Calculated properties

According to r²SCAN, the Ta-V-Ni compound TaVNi6 in Pmm2 (+3.6% biaxial strain parallel to (010)) has a largest Ni–ligand distance in the first coordination shell of 2.714 angstrom and a relative change in the (010) interplanar spacing of -2.301 %.